DFT results

Rb4GeP4Se12 [Pca21]
functional: vdW-DF3-opt2
conventional cell volume: 2454 Å³
number of formula units Z: 4
volume per atom: 29.21 Å³

TaSbO5 [I4mm]
functional: CHGNet 0.3.0 (machine-learned potential)
unit-cell volume: 265.5 Å³
number of atoms in the cell: 14

Y6C3BrCl5 [Cm]
functional: PET-MAD-S 1.6+D3(BJ) (machine-learned potential)
unit cell volume (30 atoms): 666.9 Å³
volume per atom: 22.23 Å³

VZn2Ga [P4/mmm]
functional: vdW-DF2
volume of the conventional unit cell: 61.53 Å³
number of atoms in the cell: 4

BiCe2Rb3Te6 [C2/m]
functional: r²SCAN+rVV10
cell volume V: 943.4 Å³
number of formula units Z: 2
volume per atom: 39.31 Å³

Li8HfO6 [R-3]
functional: GGA-PBEsol
cell volume (hexagonal axes): 393.2 Å³
number of formula units Z: 3
volume per atom: 8.737 Å³

Cu2YCaGe2 [P-3m1]
functional: GGA-PBEsol
unit cell volume (6 atoms): 114.2 Å³

Zr3Pb2BaO9 [Amm2]
functional: GGA-PBEsol
cell volume V (Z = 2): 436.8 Å³